DFT results

Q: What does r2SCAN meta-GGA give for Tl$_2$CrPu$_3$O$_{12}$ (space group C2/m, no. 12)?
A: The abs(m$_{spin}$) on Cr (SOC) is 2.14 μB and the total spin magnetization with SOC is 7.70 μB per formula unit.

Q: What does r²SCAN+rVV10 give for GdHIF (space group R$\bar{3}$m, no. 166)?
A: The abs(m$_{spin}$) on Gd (SOC) is 6.84 μB.

Q: What does r²SCAN+U give for PbFeF5 (space group C2/c)?
A: The abs(m$_{spin}$) on Fe (SOC) is 4.03 μB.

Q: What does r2SCAN meta-GGA give for MnPd$_4$Pt (space group Cmmm, no. 65)?
A: The abs(m$_{spin}$) on Mn (SOC) is 4.12 μB, the abs(m$_{spin}$) on Pd (SOC) is 0.24 μB, the abs(m$_{spin}$) on Pt (SOC) is 0.29 μB and the total spin magnetization with SOC is 5.36 μB per formula unit.

Q: What does r²SCAN+U+rVV10 give for MnGeI$_4$ (space group C2/m, no. 12)?
A: The abs(m$_{spin}$) on Mn (SOC) is 4.63 μB.

Task: estimate the r²SCAN+rVV10 result for KOsBr$_6$ (space group R$\bar{3}$m, no. 166).
Answer: abs(m$_{spin}$) on Os (SOC) 1.57 μB

Q: What does r2SCAN meta-GGA give for Yb(OH)$_3$ (space group R$\bar{3}$, no. 148)?
A: The abs(m$_{spin}$) on Yb (SOC) is 0.87 μB and the total spin magnetization with SOC is 0.92 μB per formula unit.

Q: What does r2SCAN meta-GGA give for Co5RhPt6 (space group Immm)?
A: The abs(m$_{spin}$) on Co (SOC) is 2.22 μB, the abs(m$_{spin}$) on Rh (SOC) is 0.87 μB, the abs(m$_{spin}$) on Pt (SOC) is 0.38 μB and the total spin magnetization with SOC is 13.55 μB per formula unit.

Task: estimate the r²SCAN+rVV10 result for BiMnIn$_2$S$_6$ (space group P2$_1$/m, no. 11).
Answer: abs(m$_{spin}$) on Mn (SOC) 3.45 μB

Q: What does r²SCAN+rVV10 give for CsCdPuTe$_3$ (space group Cmcm, no. 63)?
A: The abs(m$_{spin}$) on Pu (SOC) is 4.82 μB and the total spin magnetization with SOC is 4.87 μB per formula unit.

Task: estimate the r2SCAN meta-GGA result for Rh$_2$CoSb (space group I4/mmm, no. 139).
Answer: abs(m$_{spin}$) on Rh (SOC) 0.19 μB, abs(m$_{spin}$) on Co (SOC) 1.97 μB and total spin magnetization with SOC 2.21 μB per formula unit

Task: estimate the r²SCAN+rVV10 result for UH4I5 (space group I4).
Answer: abs(m$_{spin}$) on U (SOC) 1.28 μB

Task: estimate the r2SCAN meta-GGA result for Fe$_6$CoPt$_5$ (space group Immm, no. 71).
Answer: abs(m$_{spin}$) on Fe (SOC) 3.25 μB, abs(m$_{spin}$) on Co (SOC) 1.93 μB, abs(m$_{spin}$) on Pt (SOC) 0.41 μB and total spin magnetization with SOC 22.62 μB per formula unit

Q: What does r2SCAN meta-GGA give for UNp2O6 (space group Immm)?
A: The abs(m$_{spin}$) on U (SOC) is 1.42 μB and the abs(m$_{spin}$) on Np (SOC) is 2.57 μB.

Task: estimate the r2SCAN meta-GGA result for CoNiPt$_2$ (space group Cmmm, no. 65).
Answer: abs(m$_{spin}$) on Co (SOC) 2.20 μB, abs(m$_{spin}$) on Ni (SOC) 0.99 μB, abs(m$_{spin}$) on Pt (SOC) 0.40 μB and total spin magnetization with SOC 3.80 μB per formula unit

Task: estimate the r2SCAN meta-GGA result for Bi$_5$Cu$_2$O$_{12}$ (space group C2/m, no. 12).
Answer: abs(m$_{spin}$) on Cu (SOC) 0.99 μB and total spin magnetization with SOC 4.99 μB per formula unit

Q: What does r2SCAN meta-GGA give for PuGeF$_7$ (space group P2$_1$, no. 4)?
A: The abs(m$_{spin}$) on Pu (SOC) is 4.23 μB and the total spin magnetization with SOC is 4.85 μB per formula unit.

Q: What does r²SCAN+U give for CsAgNpBr5 (space group C2/c)?
A: The abs(m$_{spin}$) on Np (SOC) is 3.65 μB.

Task: estimate the r2SCAN meta-GGA result for Bi$_2$RuO$_6$ (space group P4$_2$/mnm, no. 136).
Answer: abs(m$_{spin}$) on Ru (SOC) 1.15 μB

Q: What does r2SCAN meta-GGA give for RbPuNbO$_6$ (space group C2, no. 5)?
A: The abs(m$_{spin}$) on Pu (SOC) is 1.59 μB and the total spin magnetization with SOC is 1.87 μB per formula unit.

Task: estimate the r2SCAN meta-GGA result for Pb$_4$Cu(SO$_4$)$_2$(OH)$_6$ (space group P$\bar{1}$, no. 2).
Answer: abs(m$_{spin}$) on Cu (SOC) 0.70 μB and total spin magnetization with SOC 1.00 μB per formula unit

Task: estimate the r2SCAN meta-GGA result for Ba$_2$ThTcO$_6$ (space group Fm$\bar{3}$m, no. 225).
Answer: abs(m$_{spin}$) on Tc (SOC) 1.69 μB

Q: What does r2SCAN meta-GGA give for CoNiRhIr (space group R3m, no. 160)?
A: The abs(m$_{spin}$) on Co (SOC) is 2.10 μB, the abs(m$_{spin}$) on Ni (SOC) is 0.96 μB, the abs(m$_{spin}$) on Rh (SOC) is 0.39 μB and the abs(m$_{spin}$) on Ir (SOC) is 0.24 μB.

Task: estimate the r2SCAN meta-GGA result for MnRhPtAl (space group I$\bar{4}$m2, no. 119).
Answer: abs(m$_{spin}$) on Mn (SOC) 3.93 μB

Q: What does r2SCAN meta-GGA give for La$_2$GdMg$_3$Pt$_2$Au (space group Amm2, no. 38)?
A: The abs(m$_{spin}$) on Gd (SOC) is 7.12 μB.

Task: estimate the r²SCAN+rVV10 result for NaPaNpSe$_4$ (space group Imma, no. 74).
Answer: abs(m$_{spin}$) on Pa (SOC) 0.92 μB, abs(m$_{spin}$) on Np (SOC) 3.57 μB and total spin magnetization with SOC 4.81 μB per formula unit

Q: What does r2SCAN meta-GGA give for LiYb2F7 (space group Cmm2)?
A: The abs(m$_{spin}$) on Yb (SOC) is 0.89 μB.

Task: estimate the r2SCAN meta-GGA result for RhPd$_{12}$Pt$_3$ (space group P4/mmm, no. 123).
Answer: abs(m$_{spin}$) on Rh (SOC) 1.26 μB, abs(m$_{spin}$) on Pt (SOC) 0.25 μB and total spin magnetization with SOC 5.61 μB per formula unit

Task: estimate the r2SCAN meta-GGA result for Co$_2$IrPd (space group R$\bar{3}$m, no. 166).
Answer: abs(m$_{spin}$) on Co (SOC) 2.15 μB, abs(m$_{spin}$) on Ir (SOC) 0.54 μB, abs(m$_{spin}$) on Pd (SOC) 0.31 μB and total spin magnetization with SOC 4.88 μB per formula unit

Task: estimate the r²SCAN+rVV10 result for Rb$_2$AcUS$_4$ (space group P2/m, no. 10).
Answer: abs(m$_{spin}$) on U (SOC) 2.47 μB and total spin magnetization with SOC 2.89 μB per formula unit

Task: estimate the r²SCAN+U result for CsTl$_2$PuCl$_6$ (space group P2$_1$/c, no. 14).
Answer: abs(m$_{spin}$) on Pu (SOC) 4.55 μB and total spin magnetization with SOC 4.85 μB per formula unit

Task: estimate the r²SCAN+U result for Ba3Np2PuO9 (space group P-3m1).
Answer: abs(m$_{spin}$) on Np (SOC) 2.44 μB and abs(m$_{spin}$) on Pu (SOC) 3.36 μB